## ZrNb3 in Immm, orthorhombic
DFT-r2SCAN results
magnetic moment: 0.00 μB/atom

## CsU(PO4)2 in C2/m, monoclinic
r²SCAN+U results
magnetic moment: 0.08 μB/atom

## Ca2CrReO6 in P21/c
r²SCAN+U results
magnetic moment: 0.10 μB/atom

## cubic GaP
HSE06+D3 results
magnetic moment: 0.00 μB/atom